We ran DFT-PBEsol on Pb6TeSe3Br4 (space group P1) and found that its volume of the unit cell (Z = 1) is 478.2 Å³.
We ran MACE-MPA-0 (machine-learned potential) on Co₂RuCu (space group #187) and found that its volume of the unit cell (4 atoms) is 48.27 Å³.
When LaCo₅ (space group #65) is calculated with DFT-r2SCAN, the volume of the unit cell is 177.5 Å³ and the number of formula units Z is 2.
We ran DFT-HSE06 on ZrSi2-type hafnium disilicide and found that its volume of the unit cell is 194.5 Å³ and its number of formula units Z is 4.
We ran DFT-r2SCAN on Ba2HoNbO6 (space group Fm-3m) and found that its volume of the unit cell (Z = 4) is 603.1 Å³.
When Ba₃Zn₄Ge₂ (space group #12) is calculated with DFT-PBEsol, the volume of the unit cell is 481.3 Å³ and the number of atoms in the cell is 18.
We ran DFT-r2SCAN on PuIr2B2C (space group I4/mmm) and found that its volume of the unit cell is 151.1 Å³ and its number of formula units Z is 2.
We ran vdW-DF-cx on CaLaIrAu (space group #38) and found that its volume of the unit cell (8 atoms) is 189.7 Å³.
We ran r²SCAN+rVV10 on RhBi2 (space group I4/mmm) and found that its volume of the unit cell is 144.7 Å³ and its number of atoms in the cell is 6.
When MgCdZn₂Se₄ (space group #38) is calculated with DFT-PBEsol, the volume of the unit cell is 394.5 Å³ and the number of formula units Z is 2.
We ran r²SCAN+U+rVV10 on LiCuO₂ (space group #166) and found that its volume of the unit cell (hexagonal axes, Z = 3) is 101.5 Å³.
We ran DFT-r2SCAN on Li₂AgF₄ (space group #15) and found that its volume of the unit cell is 305.8 Å³, its number of atoms in the cell is 28 and its volume per atom is 10.92 Å³.
We ran r²SCAN+rVV10 on K₃Bi₃US₈ (space group #166) and found that its volume of the unit cell (hexagonal axes, Z = 3) is 1280 Å³.
We ran DFT (LDA) on BaPt₂As₂ (space group #139) and found that its volume of the unit cell is 205.5 Å³ and its number of atoms in the cell is 10.
We ran r²SCAN+D4 on magnesium sulphide (space group #156) and found that its volume of the unit cell (28 atoms) is 629.1 Å³ and its volume per atom is 22.47 Å³.
When W2TaMo (space group Ama2) is calculated with DFT-PBEsol, the volume of the unit cell is 261.6 Å³ and the number of atoms in the cell is 16.